Computed values

Q: What does r2SCAN+D3(BJ) give for GaInSSe (P6_3mc, #186)?
A: The volume of the unit cell (8 atoms) is 202.9 Å³.

Q: What does DFT-r2SCAN give for N11ScTi8 (C2/m, #12)?
A: The cell volume V is 421.2 Å³, the number of atoms in the cell is 40 and the volume per atom is 10.53 Å³.

Task: estimate the PBE+D3 result for Se5Te3 (Pm-3m, #221).
Answer: conventional cell volume 208.7 Å³, number of formula units Z 1 and volume per atom 26.09 Å³

Task: estimate the DFT-r2SCAN result for MnPTa (Pnma, #62).
Answer: volume of the conventional unit cell (Z = 4) 158.9 Å³